1. In2PdRh (Fm-3m, cubic): r2SCAN meta-GGA computed band gap 0.00 eV
2. HgBeTe2 (I-42d): r2SCAN+rVV10 net magnetic moment 0.00 μB per atom
3. Ir2O8TiW (Cmm2, orthorhombic), +1% isotropic strain within the (100) plane: DFT-LDA volume 10.7 Å³ per atom
4. Cl7Cu10O16Pb2Se4 (Cm, monoclinic): r2SCAN+U+rVV10 energy above hull 18 meV/atom, density 4.62 g/cm³, formation energy with spin-orbit coupling -0.901 eV/atom
5. CsGaS3 (P21/c): r2SCAN meta-GGA formation energy -1.00 eV per atom
6. Mg4In3Al (P4/mmm): r2SCAN meta-GGA resistivity times mean free path along worst axis 10.2 ×10⁻¹⁶ Ω m²
7. PtSb(10-10) (P6_3/mmc)/AlGa3N4(010) (Cm) [wurtzite (11-20)]: r2SCAN+rVV10 with HSE06 band edges (remark: this method failed a lab check: a barrier's change between two metals on one substrate) electron barrier 1.55 eV, hole barrier 2.19 eV
8. HfNiP (P-6m2, hexagonal): r2SCAN meta-GGA mean interband ε2 from 800 to 2500 nm 9.9
9. CsH6IrSr (F-43m, cubic): rev-vdW-DF2 (remark: without LO-TO splitting) highest zone-center phonon frequency 1946 cm⁻¹
10. Ga3Mg4Pd2 (C2/m, monoclinic): r2SCAN meta-GGA states at the Fermi level per eV per atom of its element (Pd 4d) 0.14, states at the Fermi level per eV per atom of its element (Ga 4s) 0.049, states at the Fermi level per eV per atom of its element (Ga 4p) 0.44
11. CsGdSe2 (R-3m, rhombohedral): r2SCAN+rVV10 field gradient Vzz (Cs) -14.5 ×10²¹ V/m², field gradient's asymmetry (Cs) 0.00, quadrupole coupling size (Cs) 1.20 MHz, highest NQR line (Cs) 0.257 MHz, field gradient Vzz (Gd) 3.56 ×10²¹ V/m², field gradient's asymmetry (Gd) 0.01
12. alpha-SV3: r2SCAN meta-GGA plasma energy 2.0 eV, root mean square Fermi speed 0.15 ×10⁶ m/s, coupling weighted logarithmic mean phonon energy 24 meV, coupling weighted root mean square phonon energy 28 meV, lambda times mean square phonon energy 480 meV², phonon energy below which half of lambda lies 25 meV
13. Na3NpO4 (Fmmm): r2SCAN meta-GGA mean electron effective mass 12.00 electron masses
14. wurtzite CdS (P6_3mc, hexagonal): r2SCAN+rVV10 shifted to the HSE06 gap computed onset above band gap 0.03 eV, onset of direct absorption at 10 per μm 3.54 eV, direct absorption at 589 nm 0.00 per μm, efficiency of an ideal solar cell 0.5 μm thick by direct absorption 17.0 %
15. Al4CdIn2La (P4/mmm, tetragonal), -1.5% uniaxial deformation along [110]: SevenNet-0 (machine-learned potential) (remark: doubtful: it relaxed to a cell whose proportions differ from the given one's by over 8%) energy relative to the unstrained cell -1.109 meV/atom, uniaxial stress, positive in tension 0.949 GPa
16. Rh3Se8 (R-3, rhombohedral): r2SCAN meta-GGA unscreened plasma energy of free electrons 2.36 eV, least unscreened plasma energy over polarisations 1.07 eV, lowest plasmon 21.64 eV, sunlight absorbed by an opaque piece 56 %, daylight through a 10 nm film 22 %, width of hyperbolic range 0.23 eV